A-site-ordered perovskite SrCu3Ru4O12 / r2SCAN / root-mean-square displacement of Sr along one axis at 0 K: 0.037 Å / root-mean-square displacement of Cu along one axis at 0 K: 0.037 Å / root-mean-square displacement of Ru along one axis at 0 K: 0.029 Å / root-mean-square displacement of O along one axis at 0 K: 0.053 Å
Rh2InAl [P4/mmm] / r2SCAN / bare plasma frequency ω_pl: 5.39 eV / square root of the mean-square Fermi velocity: 7.39 ×10⁵ m/s / electrical resistivity times electron MFP: 13.7 ×10⁻¹⁶ Ω m² / min. plasma freq.: 5.06 eV / maximum plasma frequency: 6.00 eV / ρ × λ (best axis): 9.73 ×10⁻¹⁶ Ω m²
Ba3CaBi6Se13 [P21/m] / r2SCAN+rVV10 / Ba 5p PDOS per atom integrated over occupied states: 6.0 / VBM-referenced center of mass of the occupied Ba 5p partial DOS: -12.63 eV / Bi 6s PDOS per atom integrated over occupied states: 2.0 / VBM-referenced center of mass of the occupied Bi 6s partial DOS: -10.35 eV / Bi 6p PDOS per atom integrated over occupied states: 2.3 / Se 4p PDOS per atom integrated over occupied states: 4.8
Pb4O2(SO4)(OH)2 [P-1] / HSE06 / theoretical smallest direct band-gap energy E_g,dir: 4.04 eV / theoretical band gap in the presence of spin-orbit coupling: 3.60 eV / theoretical minimum direct band gap with spin-orbit coupling: 3.88 eV
Y2Cu2P3 [C2/m] / r2SCAN / lightness in the CIE L*a*b* color space: 73 / CIELAB a*: -1 / CIELAB b*: 4 / CIE 1976 a,b chroma: 4
MgRh6Cu [C2/m] / r2SCAN / K_0: 222 GPa
Ca2GaSi2 [C2/m] / r2SCAN / principal component of the electric field gradient at the gallium site: 1.76 ×10²¹ V/m² / electric field gradient asymmetry η at the gallium nucleus: 0.33 / magnitude of e²qQ/h at the Ga site: 7.29 MHz / maximum gallium nuclear quadrupole resonance (NQR) frequency: 3.71 MHz
Ag2InBS4 [I-4] / r2SCAN / energy above the hull (EAH): 23 meV/atom / cohesive energy (E_coh): 3.72 eV per atom / calculated density: 4.82 g/cm3
NiAs-type PtSn / HISS / density of states N(E) averaged over approximately E_F ± 0.4 eV: 0.298 states/eV per atom
Ti2Ni3In2 [R-3m] / r2SCAN / net magnetic moment μ: 0.00 μ_B/atom
Ni5Cu6 [C2/m] / r2SCAN with spin–orbit coupling / magnetic polarization J (spin only): 0.19 T
NaBr [P63/mmc], (11-20) surface / r2SCAN / surface energy: 0.16 J/m² [experimental value: NaBr (Fm-3m): surface energy 0.178 J/m² ((001) face, extrapolated to 0 K, cleavage or contact angle)]